DFT results

## FeSi-type ruthenium monosilicide
HSE06 with spin-orbit coupling where it matters, at 300 K results
n-type DOS effective mass md* at the HSE06 level: 12.78 mₑ

## ZrOSe (space group P213)
HSE06 with spin-orbit coupling where it matters, at 300 K results
n-type DOS effective mass md* at the HSE06 level: 2.67 mₑ

## ordered ZnSe0.875S0.125 (space group F-43m, No. 216), carriers: both
HSE06 with spin-orbit coupling where it matters, at 300 K results
n-type DOS effective mass md* at the HSE06 level: 0.15 mₑ
hole density-of-states effective mass (HSE06): 1.05 mₑ

## chalcopyrite zinc silicon diarsenide
HSE06 with spin-orbit coupling where it matters, at 300 K results
n-type DOS effective mass md* at the HSE06 level: 0.54 mₑ